MoVSe₄ (P6̄m2)
functional: PBE+D3(BJ)
volume of the conventional unit cell (6 atoms): 116.9 Å³